First-principles data

## Al₂Np₂O₅ (aluminum neptunium oxide) (space group P4/mmm)
HSE06 results
calculated least direct gap: 1.82 eV

## C₁₂H₁₆K₂N₁₂O₁₆Zn (space group C2/m)
HSE06 results
calculated least direct gap: 6.22 eV
calculated band gap with spin-orbit coupling: 6.17 eV

## Tl₂O₃ (thallium oxide) (space group Ia3̄)
HSE06+D3 results
calculated least direct gap: 0.38 eV
measured: band gap 1.6 eV (avicennite)

## K2TcBr5Cl (space group I4mm)
HSE06 results
calculated least direct gap: 2.61 eV

## C₁₁H₁₆BrClNOPt (space group P1̄)
HSE06 results
calculated least direct gap: 3.54 eV
calculated band gap with spin-orbit coupling: 3.40 eV
calculated least direct gap with spin-orbit coupling: 3.40 eV

## BaAu₂GeSe₂S₂ (space group C2)
HSE06 results
calculated least direct gap: 1.39 eV
calculated band gap with spin-orbit coupling: 1.35 eV
calculated least direct gap with spin-orbit coupling: 1.37 eV

## LiBeN (lithium beryllium nitride) (space group P2₁/c)
HSE06 results
calculated least direct gap: 4.17 eV

## RaLa₂MnS₅ (radium lanthanum manganese sulfide) (space group I4/mcm)
HSE06 results
calculated least direct gap: 2.37 eV
calculated band gap with spin-orbit coupling: 2.21 eV

## NiCr₂Te₂ (nickel chromium telluride) (space group Ibam)
HSE06 results
calculated least direct gap: 0.37 eV

## C₈H₄Cl₂N₂ (space group C2/c)
r²SCAN+rVV10 results
calculated least direct gap: 2.78 eV

## MgPb2As2 (space group Cmc21)
HSE06 results
calculated least direct gap: 0.61 eV
calculated band gap with spin-orbit coupling: 0.00 eV

## Y3MnO7 (space group C2221)
HSE06 results
calculated least direct gap: 1.64 eV

## Sr4Al6O12Se (space group I-43m)
HSE06 results
calculated least direct gap: 4.13 eV
density: 3.22 g/cm³
energy above competing phases: -12 meV/atom

## HgPoCl (space group C2/m)
HSE06 results
calculated least direct gap: 0.87 eV
calculated band gap with spin-orbit coupling: 0.55 eV
calculated least direct gap with spin-orbit coupling: 0.75 eV

## RbAmSe₂ (rubidium americium selenide) (space group R3̄m)
HSE06 results
calculated least direct gap: 1.66 eV

## K₂ScNpTe₄ (potassium scandium neptunium telluride) (space group P2/m)
HSE06 results
calculated least direct gap: 1.44 eV

## AuScS₂ (gold scandium sulfide) (space group R3m)
r²SCAN results
calculated least direct gap: 1.70 eV
calculated band gap with spin-orbit coupling: 0.80 eV

## Mg₂InVO₆ (magnesium indium vanadium oxide) (space group R3)
HSE06 results
calculated least direct gap: 3.34 eV
calculated band gap with spin-orbit coupling: 3.28 eV

## C₂H₈N₆NiS₂ (space group P2₁/c)
HSE06 results
calculated least direct gap: 3.71 eV
calculated band gap with spin-orbit coupling: 3.60 eV

## ZnCoO2 (space group Pmc21)
r²SCAN+U results
calculated least direct gap: 1.42 eV

## Cu2HgSiS4 (space group Pmn21)
r²SCANh results
calculated least direct gap: 1.45 eV
calculated band gap with spin-orbit coupling: 1.45 eV
density: 5.23 g/cm³
energy above competing phases: -23 meV/atom
measured: density 5.218 g/cm³ (wurtz-stannite, 300 K, X-ray)

## Bi₂MgO₄ (bismuth magnesium oxide) (space group P4₂/mbc)
HSE06 results
calculated least direct gap: 3.40 eV

## ZrSnO4 (space group P2/c)
HSE06 results
calculated least direct gap: 5.41 eV

## LiCuBr2 (space group I-42d)
r²SCAN results
calculated least direct gap: 2.18 eV

## CsTlUBr₆ (cesium thallium uranium bromide) (space group P3̄1c)
HSE06 results
calculated least direct gap: 2.99 eV

## NpO(SO₄) (space group C2/c)
HSE06 results
calculated least direct gap: 2.92 eV

## SrSbS2F (space group P4/nmm)
HSE06 results
calculated least direct gap: 0.47 eV
calculated band gap with spin-orbit coupling: 0.37 eV
calculated least direct gap with spin-orbit coupling: 0.37 eV

## NpTeO₆ (space group R3̄)
HSE06 results
calculated least direct gap: 2.92 eV

## InAl₂Br₈ (indium aluminum bromide) (space group C2/m)
HSE06 results
calculated least direct gap: 0.99 eV

## beta-Y2Si2O7 (space group C2/m)
HSE06 results
calculated least direct gap: 6.62 eV
density: 4.01 g/cm³
energy above competing phases: -21 meV/atom
measured: density 4.02 g/cm³ (β, theoretical (X-ray) density)

## LiYMo₃O₈ (lithium yttrium molybdenum oxide) (space group P3m1)
HSE06 results
calculated least direct gap: 2.48 eV

## RbSr₂BiO₅ (rubidium strontium bismuth oxide) (space group Immm)
HSE06 results
calculated least direct gap: 2.95 eV